[r2SCAN] Pd8AuGa2 (#71): E_hull = 25 meV per atom, cohesive energy = 4.18 eV per atom, electronic DOS g(EF) = 0.40 per eV per atom, bare Sommerfeld coefficient = 10.4 mJ/(mol K²), mass density = 11.68 g/cc, ΔEf with SOC = -0.367 eV per atom
[r2SCAN+rVV10] Zr2VTe4 (#12): E_hull = 0.0 meV per atom, cohesive energy = 4.80 eV per atom, electronic DOS g(EF) = 0.37 per eV per atom, bare Sommerfeld coefficient = 6.09 mJ/(mol K²), mass density = 6.75 g/cc, ΔEf with SOC = -0.949 eV per atom
[r2SCAN] SrPdGe (#187): E_hull = 65 meV per atom, cohesive energy = 3.99 eV per atom, electronic DOS g(EF) = 0.71 per eV per atom, bare Sommerfeld coefficient = 5.01 mJ/(mol K²), mass density = 6.09 g/cc
[r2SCAN] Li2IrPtCd2In2 (#115): E_hull = 7 meV per atom, cohesive energy = 3.30 eV per atom, electronic DOS g(EF) = 0.32 per eV per atom, bare Sommerfeld coefficient = 5.92 mJ/(mol K²), mass density = 10.42 g/cc, ΔEf with SOC = -0.420 eV per atom